With DFT-r2SCAN, we obtain for DyWO4Cl (C2/m) a mean phonon frequency (Dy) of 129 cm-1, a mean phonon frequency (W) of 207 cm-1, a mean phonon frequency (O) of 453 cm-1 and a mean phonon frequency (Cl) of 165 cm-1. With DFT-r2SCAN, we obtain for SrCo2Ge2 (I4/mmm) a mean phonon frequency (Sr) of 125 cm-1, a mean phonon frequency (Co) of 192 cm-1 and a mean phonon frequency (Ge) of 172 cm-1. Calculations on Ba4CaCu3O9 (Pm-3n) with DFT-r2SCAN yield a mean phonon frequency (Ba) of 102 cm-1, a mean phonon frequency (Ca) of 269 cm-1, a mean phonon frequency (Cu) of 233 cm-1 and a mean phonon frequency (O) of 327 cm-1. Calculations on Ca2CuO2F2 (I4/mmm) with DFT-r2SCAN yield a mean phonon frequency of 279 cm-1, a Debye temperature of the mean phonon frequency of 535 K, a widest phonon gap of 0 cm-1, a zero point energy of 51.9 meV/atom and an isochoric specific heat at 298 K of 0.693 J/(g K).